First-principles data

A (010)-oriented surface of ZrSSe (No. 62) (t<sub>film</sub> = 7.7 Å) was studied in HSE06 hybrid DFT, where its calculated min. direct gap equals 1.789 eV.

Al<sub>4</sub>S<sub>4</sub>TeSe (No. 8) was studied in HSE06+D3(BJ) (remark: doubtful: it includes the strain energy of another functional's geometry), where its alloy formation enthalpy from the C2/m parent compounds Al<sub>2</sub>S<sub>2</sub>Se and Al<sub>2</sub>S<sub>2</sub>Te equals 6.498 meV per atom.

Within r2SCAN meta-GGA, CsTiF<sub>3</sub> (No. 187) is found to have a ρ of 4.41 g/cm^3, an energy above the convex hull of competing phases of 144 meV per atom and a cohesion energy of 4.68 eV per atom.

MnP<sub>2</sub>O<sub>7</sub> (No. 176) was studied in r²SCAN+U, where its EFG tensor eigenvalue V<sub>zz</sub> for Mn equals -0.65 ×10²¹ V/m², its (V<sub>xx</sub> − V<sub>yy</sub>)/V<sub>zz</sub> at the Mn site equals 0.00, its absolute value of eQV_zz/h at the manganese nucleus equals 5.16 MHz, its highest Mn NQR frequency equals 1.55 MHz, its EFG tensor eigenvalue V<sub>zz</sub> for P equals 4.82 ×10²¹ V/m² and its (V<sub>xx</sub> − V<sub>yy</sub>)/V<sub>zz</sub> at the P site equals 0.00.

SrMgSbH (No. 156) was studied in MACE-MPA-0 (machine-learned potential), where its formation energy per atom equals -0.7 eV per atom.

NaTlFe<sub>2</sub>Br<sub>8</sub> (No. 12) was studied in r²SCAN+U+rVV10, where its K<sub>0</sub> equals 12 GPa.

Within HSE06 hybrid DFT, NaTbO2 (I41/amd) (remark: 4f levels left out) is found to have a calculated smallest direct band-gap energy E<sub>g</sub>,dir of 5.68 eV.

Within HSE06 hybrid DFT, AgHgBrF<sub>2</sub> (No. 11) is found to have a calculated bandgap energy of 1.8 eV.